First-principles data

Calculations on Mg3P2 [Ia-3] with DFT-r2SCAN yield a conventional cell volume of 1732 Å³ and a number of formula units Z of 16. Calculations on F₆K₄Mg₂O₆OsTa [I4/mmm] with r2SCAN+rVV10 yield a unit cell volume of 1481 Å³ and a number of formula units Z of 6. Calculations on B₄Fe [Pnnm] with MACE-MPA-0 (machine-learned potential) yield a unit cell volume of 70.39 Å³ and a number of formula units Z of 2. Calculations on Co₃NiY₆ [Cm] with DFT-r2SCAN yield a volume of the unit cell of 460.2 Å³ and a number of atoms in the cell of 20. With DFT-PBEsol, we obtain for Sr2RhO4 [I4/mmm] a cell volume of 188.2 Å³ and a number of formula units Z of 2. With DFT-r2SCAN, we obtain for AlGe₃Ni₄ [Im-3m] a volume of the conventional unit cell of 196.0 Å³ and a number of atoms in the cell of 16. Calculations on normal spinel Mg₂O₄Sn with rigid-ion Morse (force field) yield a conventional cell volume (Z = 8) of 649.5 Å³. With DFT-PBEsol, we obtain for ZrTe [Fm-3m] a volume of the unit cell of 195.0 Å³ and a number of atoms in the cell of 8. Calculations on La2PSb [R-3m] with HISS yield a conventional cell volume (hexagonal axes, 12 atoms) of 373.8 Å³ and a volume per atom of 31.15 Å³. Calculations on hcp Re with r2SCAN, at 300 K with vibrations yield a unit cell volume (2 atoms) of 29.56 Å³. With DFT-HSE06, we obtain for Fe₂Ta₂TiV [C2/m] a cell volume V (12 atoms) of 168.5 Å³. Calculations on Sr7In3O2 [Cmmm] with DFT-r2SCAN yield a volume of the unit cell (Z = 2) of 685.2 Å³. With r2SCAN+rVV10, we obtain for FeLa₂RhTe₆ [P-1] a cell volume (Z = 2) of 569.0 Å³. With rSCAN, we obtain for HfVW₂ [F-43m] a unit cell volume of 261.3 Å³ and a number of formula units Z of 4. With DFT-HSE06, we obtain for Ag₄FeSc₅ [P4/mmm] a unit cell volume of 190.9 Å³ and a number of formula units Z of 1. Calculations on AtBiS [P2₁/m] with rVV10 yield a conventional cell volume of 219.5 Å³ and a number of formula units Z of 2. Calculations on Al₅BN₆ [P3m1] with SevenNet-0 (machine-learned potential) yield a cell volume V of 118.8 Å³, a number of atoms in the cell of 12 and a volume per atom of 9.898 Å³. With DFT-r2SCAN, we obtain for AlFeW₉ [R3m] a unit-cell volume (hexagonal axes, 33 atoms) of 510.2 Å³ and a volume per atom of 15.46 Å³. With DFT-r2SCAN, we obtain for MoNbAs3 [C2/m] a unit-cell volume (20 atoms) of 370.0 Å³. With r2SCAN+U+rVV10, we obtain for Cl₈Fe₂Sb [C2/m] a cell volume of 588.9 Å³ and a number of atoms in the cell of 22. With DFT-PBEsol, we obtain for Dy₃Mg₁₃ [Pm-3m] a cell volume V of 376.6 Å³, a number of formula units Z of 1 and a volume per atom of 23.54 Å³. With DFT-r2SCAN, we obtain for Tm2Pd2In [P4/mbm] a conventional cell volume of 210.5 Å³ and a number of atoms in the cell of 10. With PET-OMat-S (machine-learned potential), we obtain for AsFO [R-3m] a unit-cell volume (hexagonal axes, 18 atoms) of 242.4 Å³. With DFT-r2SCAN, we obtain for HoIn₄Ni [Cmcm] a cell volume V of 517.4 Å³ and a number of formula units Z of 4. With DFT-r2SCAN, we obtain for Cl₄Li₂Mg [Cmmm] a unit cell volume of 269.2 Å³, a number of formula units Z of 2 and a volume per atom of 19.23 Å³. With rVV10, we obtain for Br₂I₂OTe [C2/m] a cell volume V of 373.4 Å³ and a number of formula units Z of 2. With DFT-r2SCAN, we obtain for NbPt₂V [Cmmm] a cell volume of 122.8 Å³ and a number of formula units Z of 2. With DFT-HSE06, we obtain for CaIn2S3O [Cm] a unit cell volume (Z = 2) of 296.9 Å³. With DFT-r2SCAN, we obtain for Cu2GeTe3 [P31m] a volume of the conventional unit cell of 324.0 Å³ and a number of atoms in the cell of 12. With DFT-r2SCAN, we obtain for GePtRh [Pnma] a conventional cell volume of 175.0 Å³ and a number of formula units Z of 4. Calculations on H₃KNa₂ [P-3m1] with DFT-r2SCAN yield a unit cell volume (Z = 1) of 98.76 Å³ and a volume per atom of 16.46 Å³. Calculations on Al₃C₃In [P-6m2] with PET-MAD-S 1.6 (machine-learned potential) yield a conventional cell volume of 95.77 Å³ and a number of atoms in the cell of 7.